Computed values

Crystal  Symmetry  Case  Functional  Remark  Result
amorphous SnO2  -  Cu on Sn's site, mean over sites  r2SCAN  the same calculation in HSE06 failed its lab check; a learned potential made the glass  transition level above valence band (0/-1) 0.52 eV; transition level above valence band (-1/-2) 1.29 eV; transition level above valence band (-2/-3) 2.84 eV; transition level above valence band (0/-2) 0.91 eV
monoclinic HfO2  P21/c  N on O's site next to N on O's site  HSE06  -  transition level above valence band (+1/-2) 2.61 eV; transition level below conduction band (+1/-2) 3.07 eV
columbite MgNb2O6  -  magnesium vacancy defect  r²SCAN with HSE06 band edges  further charges may be stable  transition level above valence band (+2/+1) 1.18 eV; transition level below conduction band (+2/+1) 4.02 eV
orthorhombic BaSnS3  Pnma  tin vacancy defect  HSE06  -  transition level above valence band (+2/0) 1.07 eV; transition level below conduction band (+2/0) 0.61 eV; transition level above valence band (0/-2) 1.54 eV; transition level below conduction band (0/-2) 0.15 eV